Calculated properties

| formula | space group | method | result |
|---|---|---|---|
| monoclinic Mg$_4$MnS$_5$ | #12 | DFT-r2SCAN | electron density of states mass 5.0 m_e; effective density of conduction states at 300 K 2.8e+20 per cm³; distance to the next conduction band of its spin 0.02 eV; hole mass 2.8 m_e; hole density of states mass 4.3 m_e; effective density of valence states at 300 K 2.3e+20 per cm³ |
| monoclinic LaTa$_2$O$_5$N | #7 | DFT-r2SCAN | electron density of states mass 1.7 m_e; effective density of conduction states at 300 K 5.6e+19 per cm³; distance to the next conduction band 0.15 eV; hole mass 2.9 m_e; hole density of states mass 3.1 m_e; effective density of valence states at 300 K 1.4e+20 per cm³ |
| tetragonal CsBaNpO$_4$ | #107 | DFT-r2SCAN | electron density of states mass 4.0 m_e; effective density of conduction states at 300 K 2e+20 per cm³; distance to the next conduction band of its spin 0.08 eV; distance to the conduction bottom of the other spin 0.40 eV; hole mass 3.1 m_e; hole density of states mass 2.9 m_e |
| monoclinic Co$_3$OF$_5$ | #8 | r2SCAN+U | electron density of states mass 15 m_e; effective density of conduction states at 300 K 1.4e+21 per cm³; distance to the next conduction band of its spin 0.17 eV; distance to the conduction bottom of the other spin 2.19 eV; hole mass 18 m_e; hole density of states mass 10 m_e |
| monoclinic RbVF$_4$·2H$_2$O | #15 | r2SCAN+U | electron density of states mass 34 m_e; effective density of conduction states at 300 K 4.9e+21 per cm³; distance to the next conduction band of its spin 0.00 eV; distance to the conduction bottom of the other spin 1.25 eV; hole density of states mass 24 m_e; effective density of valence states at 300 K 3e+21 per cm³ |
| Ba3YAl2O8 | P2/c | DFT-r2SCAN | electron density of states mass 2.6 m_e; effective density of conduction states at 300 K 1e+20 per cm³; distance to the next conduction band of its spin 0.13 eV; distance to the conduction bottom of the other spin 3.35 eV; hole mass 4.1 m_e; hole density of states mass 6.5 m_e |
| monoclinic Rb$_2$Co$_2$PaO$_6$ | #8 | r2SCAN+U | electron density of states mass 14 m_e; effective density of conduction states at 300 K 1.3e+21 per cm³; distance to the next conduction band of its spin 0.00 eV; distance to the conduction bottom of the other spin 1.40 eV; hole mass 4.2 m_e; hole density of states mass 4.4 m_e |
| Ca3PbSe4 | Cmmm | r2SCAN+rVV10 | electron density of states mass 0.64 m_e; effective density of conduction states at 300 K 1.3e+19 per cm³; distance to the next conduction band 0.03 eV; hole mass 0.84 m_e; hole density of states mass 2.2 m_e; effective density of valence states at 300 K 8e+19 per cm³ |